Calculated properties

Ni3Mn7 (C2/m); PBEsol (remark: not the ground state; doubtful); density of states within about 0.2 eV of the Fermi energy: 0.967 states/eV per atom; spin polarisation near the Fermi level: 20.85 %; largest local magnetic moment (spin contribution): 1.696 Bohr magnetons
YBa (Pmmn); HSE06; calculated energy gap: 0.00 eV
La3CoGe2 (Pnma); r2SCAN; principal component of the electric field gradient at the cobalt site: 7.81 ×10²¹ V/m²; asymmetry parameter of the electric field gradient at Co: 0.08; modulus of the cobalt nuclear quadrupole coupling e²Qq/h: 79.3 MHz; frequency of the uppermost Co NQR line: 17.0 MHz
beta-zinc diphosphide, O_P defect, 4e site, x = 0.08, y = 0.74, z = 0.89, in the growth limit that most favours the defect; r²SCAN with HSE06 band edges; formation energy with the Fermi level at midgap: 2.13 eV